Q: What does r2SCAN+rVV10 give for amorphous Ta58Y34Zr8 oxide (remark: a learned potential made the glass)?
A: The phonon entropy Sph (T = 300 K) is 2.44 k_B per atom and the E_ZPE is 68.8 meV/atom.

Q: What does r2SCAN+rVV10 give for glassy LaSrOx (La:Sr = 64:36) (remark: a learned potential made the glass)?
A: The phonon entropy Sph (T = 300 K) is 3.37 k_B per atom and the E_ZPE is 45.0 meV/atom.

Task: estimate the r2SCAN+rVV10 result for amorphous Sn78Al22 oxide (remark: a learned potential made the glass).
Answer: phonon entropy Sph (T = 300 K) 2.19 k_B per atom and E_ZPE 73.3 meV/atom

Q: What does r²SCAN give for melt-quenched amorphous Co–Hf–Mo–B (73 at.% Co, 13 at.% Hf, 8 at.% Mo and 6 at.% B) (remark: a learned potential made the glass)?
A: The phonon entropy Sph (T = 300 K) is 3.75 k_B per atom and the E_ZPE is 36.2 meV/atom.

Q: What does r2SCAN+rVV10 give for amorphous Si76H24 at 2.240 g/cm³ (remark: a learned potential made the glass)?
A: The phonon entropy Sph (T = 300 K) is 2.06 k_B per atom and the E_ZPE is 95.7 meV/atom.

Task: estimate the r²SCAN result for melt-quenched amorphous Co–Si–P (62 at.% Co, 14 at.% Si and 24 at.% P) (remark: a learned potential made the glass).
Answer: phonon entropy Sph (T = 300 K) 3.05 k_B per atom and E_ZPE 46.2 meV/atom

Task: estimate the r2SCAN+rVV10 result for glassy As–Te–Se (17 at.% As, 64 at.% Te and 19 at.% Se) (remark: a learned potential made the glass).
Answer: phonon entropy Sph (T = 300 K) 5.88 k_B per atom and E_ZPE 19.1 meV/atom

Task: estimate the r2SCAN+rVV10 result for amorphous Sb20Ge14Se50S16 (remark: a learned potential made the glass).
Answer: phonon entropy Sph (T = 300 K) 4.86 k_B per atom and E_ZPE 28.2 meV/atom

Q: What does r²SCAN give for melt-quenched amorphous Ni–Co–B (46 at.% Ni, 38 at.% Co and 16 at.% B) (remark: a learned potential made the glass)?
A: The phonon entropy Sph (T = 300 K) is 3.25 k_B per atom and the E_ZPE is 45.2 meV/atom.

Q: What does r²SCAN give for glassy Mo–Ti–N (47 at.% Mo, 20 at.% Ti and 33 at.% N) (remark: a learned potential made the glass)?
A: The phonon entropy Sph (T = 300 K) is 2.78 k_B per atom and the E_ZPE is 56.1 meV/atom.

Task: estimate the r²SCAN result for melt-quenched amorphous Zr–Cu–Al–Ni (47 at.% Zr, 31 at.% Cu, 13 at.% Al and 9 at.% Ni) (remark: a learned potential made the glass).
Answer: phonon entropy Sph (T = 300 K) 4.23 k_B per atom and E_ZPE 29.8 meV/atom

Task: estimate the r2SCAN+rVV10 result for glassy hafnium titanium zirconium oxide (Ti/(Hf+Ti+Zr) = 0.26, Zr/(Hf+Ti+Zr) = 0.22) (remark: a learned potential made the glass).
Answer: phonon entropy Sph (T = 300 K) 2.29 k_B per atom and E_ZPE 70.0 meV/atom

Q: What does r²SCAN give for melt-quenched amorphous FeCoB (atomic ratio Fe:Co:B = 70:10:20) (remark: a learned potential made the glass)?
A: The phonon entropy Sph (T = 300 K) is 2.97 k_B per atom and the E_ZPE is 48.9 meV/atom.

Task: estimate the r2SCAN+rVV10 result for glassy Ge–Te–Se (5 at.% Ge, 66 at.% Te and 29 at.% Se) (remark: a learned potential made the glass).
Answer: phonon entropy Sph (T = 300 K) 5.91 k_B per atom and E_ZPE 19.0 meV/atom

Task: estimate the r²SCAN result for melt-quenched amorphous NiSi (atomic ratio Ni:Si = 70:30) (remark: a learned potential made the glass).
Answer: phonon entropy Sph (T = 300 K) 3.25 k_B per atom and E_ZPE 43.0 meV/atom

Q: What does r2SCAN+rVV10 give for glassy SiBLaSrOx (Si:B:La:Sr = 50:21:17:12) (remark: a learned potential made the glass)?
A: The phonon entropy Sph (T = 300 K) is 2.06 k_B per atom and the E_ZPE is 95.3 meV/atom.

Task: estimate the r2SCAN+rVV10 result for glassy ZnAlSiSnOx (Zn:Al:Si:Sn = 57:18:18:7) (remark: a learned potential made the glass).
Answer: phonon entropy Sph (T = 300 K) 2.31 k_B per atom and E_ZPE 75.4 meV/atom

Task: estimate the r2SCAN+rVV10 result for glassy Ge–As–Se (27 at.% Ge, 22 at.% As and 51 at.% Se) (remark: a learned potential made the glass).
Answer: phonon entropy Sph (T = 300 K) 4.73 k_B per atom and E_ZPE 28.2 meV/atom

Task: estimate the r2SCAN+rVV10 result for glassy Si–N–O–H (62 at.% Si, 7 at.% N, 7 at.% O and 24 at.% H, 2.115 g/cm3) (remark: a learned potential made the glass; the alloy has partly unmixed).
Answer: phonon entropy Sph (T = 300 K) 1.88 k_B per atom and E_ZPE 107 meV/atom

Q: What does r2SCAN+rVV10 give for amorphous Ge23Sn14Si6Te57 (remark: a learned potential made the glass)?
A: The phonon entropy Sph (T = 300 K) is 5.60 k_B per atom and the E_ZPE is 21.0 meV/atom.

Task: estimate the r2SCAN+rVV10 result for glassy InSiOx (In:Si = 70:30) (remark: a learned potential made the glass).
Answer: phonon entropy Sph (T = 300 K) 2.39 k_B per atom and E_ZPE 74.7 meV/atom

Task: estimate the r2SCAN+rVV10 result for glassy Si-B-O-N (cation ratio Si:B = 63:37, N/(N+O) = 0.52) (remark: a learned potential made the glass).
Answer: phonon entropy Sph (T = 300 K) 1.30 k_B per atom and E_ZPE 119 meV/atom

Task: estimate the r²SCAN result for melt-quenched amorphous Ca–Ti–Mg (68 at.% Ca, 20 at.% Ti and 12 at.% Mg) (remark: a learned potential made the glass; the alloy has partly unmixed).
Answer: phonon entropy Sph (T = 300 K) 4.77 k_B per atom and E_ZPE 24.6 meV/atom

Q: What does r2SCAN+rVV10 give for glassy (Zr0.61Hf0.39)O2 (remark: a learned potential made the glass)?
A: The phonon entropy Sph (T = 300 K) is 2.32 k_B per atom and the E_ZPE is 68.0 meV/atom.